| crystal | space group | theory | result |
|---|---|---|---|
| Cu<sub>3</sub>VSSe<sub>3</sub> | #160 | HSE06 | conventional cell volume (hexagonal axes) 529.6 Å³; number of formula units Z 3 |
| BaCdAgGe2 | I-4m2 | PBEsol | conventional cell volume (Z = 2) 230.4 Å³ |
| Ca<sub>2</sub>Au<sub>2</sub>AsBi | #156 | PBEsol | conventional cell volume (6 atoms) 139.2 Å³; volume per atom 23.20 Å³ |
| Pd72AuSi23 | P1 | r2SCAN | conventional cell volume 1401 Å³; number of atoms in the cell 96 |